With r²SCAN+rVV10, we obtain for Ba6RhTe2I3 in C2/m a mean Bader charge on barium atoms of 1.25 e, a mean Bader charge on rhodium atoms of -2.03 e, a mean Bader charge on tellurium atoms of -1.44 e and a mean Bader charge on iodine atoms of -0.87 e.
Calculations on Cd(IO3)F in P212121 with r²SCAN yield a mean Bader charge on cadmium atoms of 1.46 e, a mean Bader charge on iodine atoms of 2.75 e, a mean Bader charge on oxygen atoms of -1.14 e and a mean Bader charge on fluorine atoms of -0.78 e.